DFT results

Within r²SCAN, Pd$_4$CuIn (C2/m, No. 12) is found to have a ρλ along the worst axis of 11.6 ×10⁻¹⁶ Ω m².
Within r²SCAN, SrLa2Ag3 (P4/mmm) is found to have a ρλ along the worst axis of 19.6 ×10⁻¹⁶ Ω m².
Within r²SCAN, Sc$_5$MgRu$_6$ (Immm, No. 71) is found to have a ρλ along the worst axis of 10.9 ×10⁻¹⁶ Ω m².
Within r²SCAN, PtSn$_5$ (I4/mcm, No. 140) is found to have a ρλ along the worst axis of 17.2 ×10⁻¹⁶ Ω m².
Within r²SCAN, Ni13Pt3 (Amm2) is found to have a ρλ along the worst axis of 7.80 ×10⁻¹⁶ Ω m² and a charge-current spin polarization P$_j$ of 38 %.
Within r²SCAN, Y$_5$Ga$_3$ (P6$_3$/mcm, No. 193) is found to have a ρλ along the worst axis of 47.3 ×10⁻¹⁶ Ω m² and a charge-current spin polarization P$_j$ of -4 %.
WNiRh (Imm2, No. 44) was studied in r²SCAN, where its ρλ along the worst axis equals 19.0 ×10⁻¹⁶ Ω m².
LaPtAuSi2 (P4/nmm) was studied in r²SCAN, where its ρλ along the worst axis equals 41.5 ×10⁻¹⁶ Ω m².
Y$_2$MgPt$_3$Ge$_4$ (P$\bar{4}$m2, No. 115) was studied in r²SCAN, where its ρλ along the worst axis equals 23.5 ×10⁻¹⁶ Ω m².
TiNi$_3$Pt$_4$ (I4/mmm, No. 139) was studied in r²SCAN, where its ρλ along the worst axis equals 18.4 ×10⁻¹⁶ Ω m² and its charge-current spin polarization P$_j$ equals 3 %.
Within r²SCAN, alpha-NaHg is found to have a ρλ along the worst axis of 33.4 ×10⁻¹⁶ Ω m².
Within r²SCAN, ordered Mg$_{0.8}$Zn$_{0.2}$In (P4/mmm, No. 123) is found to have a ρλ along the worst axis of 12.6 ×10⁻¹⁶ Ω m².
Mg5Au6In (Immm) was studied in r²SCAN, where its ρλ along the worst axis equals 13.9 ×10⁻¹⁶ Ω m².
Within r²SCAN, Y$_2$Fe$_2$Al (P4/mbm, No. 127) is found to have a ρλ along the worst axis of 19.1 ×10⁻¹⁶ Ω m² and a charge-current spin polarization P$_j$ of 41 %.
Within r²SCAN, Cu2Au8Zn3 (Cmmm) is found to have a ρλ along the worst axis of 13.4 ×10⁻¹⁶ Ω m².
Within r²SCAN, TiIr$_3$B$_4$ (P6$_3$/m, No. 176) is found to have a ρλ along the worst axis of 26.4 ×10⁻¹⁶ Ω m².
Within r²SCAN, Zr$_5$SnSb$_3$ (P6$_3$/mcm, No. 193) is found to have a ρλ along the worst axis of 23.3 ×10⁻¹⁶ Ω m².
Within r²SCAN, CrFeNi$_3$ (C2/m, No. 12) is found to have a ρλ along the worst axis of 36.8 ×10⁻¹⁶ Ω m².
Within r²SCAN, LaCuSi$_2$ (Cmcm, No. 63) is found to have a ρλ along the worst axis of 27.4 ×10⁻¹⁶ Ω m².
Within r²SCAN, Ru2Sn3 (Pcca) is found to have a ρλ along the worst axis of 686 ×10⁻¹⁶ Ω m².
Within r²SCAN, Sc4RhPd5 (C2/m) is found to have a ρλ along the worst axis of 22.2 ×10⁻¹⁶ Ω m².
Na3Mn3CrS8 (R-3m) was studied in r²SCAN, where its ρλ along the worst axis equals 145 ×10⁻¹⁶ Ω m² and its charge-current spin polarization P$_j$ equals 100 %.
Mg$_5$Au$_4$Ga (P4/mmm, No. 123) was studied in r²SCAN, where its ρλ along the worst axis equals 11.3 ×10⁻¹⁶ Ω m².
Within r²SCAN, PbMgOsO$_6$ (P312, No. 149) is found to have a ρλ along the worst axis of 152 ×10⁻¹⁶ Ω m².
Within r²SCAN+rVV10, La8SnBi4Te3 (R-3m) is found to have a ρλ along the worst axis of 36.5 ×10⁻¹⁶ Ω m².
Within r²SCAN, BaCa$_4$Zn$_2$ (Cmmm, No. 65) is found to have a ρλ along the worst axis of 29.9 ×10⁻¹⁶ Ω m².
Within r²SCAN, Ca$_3$Pt$_9$GeB$_2$ (P$\bar{3}$m1, No. 164) is found to have a ρλ along the worst axis of 24.2 ×10⁻¹⁶ Ω m².
RaCr$_5$Se$_8$ (C2/m, No. 12) was studied in r²SCAN, where its ρλ along the worst axis equals 129 ×10⁻¹⁶ Ω m² and its charge-current spin polarization P$_j$ equals 100 %.
Within r²SCAN, Co$_5$RhPt$_6$ (Immm, No. 71) is found to have a ρλ along the worst axis of 16.7 ×10⁻¹⁶ Ω m² and a charge-current spin polarization P$_j$ of 64 %.
rhombohedral B6 Fe12 Nd1 (No. 166) was studied in r²SCAN, where its ρλ along the worst axis equals 18.2 ×10⁻¹⁶ Ω m² and its charge-current spin polarization P$_j$ equals 61 %.
Within r²SCAN, Nb4GeC2P (P-6m2) is found to have a ρλ along the worst axis of 16.3 ×10⁻¹⁶ Ω m².
Within r²SCAN, V$_5$CrMn$_4$ (P4/mmm, No. 123) is found to have a ρλ along the worst axis of 22.7 ×10⁻¹⁶ Ω m² and a charge-current spin polarization P$_j$ of -13 %.